{"compound": "Fe5V", "space_group": "Cmmm, no. 65", "method": "DFT-PBEsol", "unit-cell volume [Å³]": 125.2, "number of formula units Z": 2}
{"compound": "boron triiodide", "space_group": "P6_3/m, no. 176", "method": "r²SCAN+D4", "volume of the conventional unit cell [Å³]": 316.4, "number of formula units Z": 2}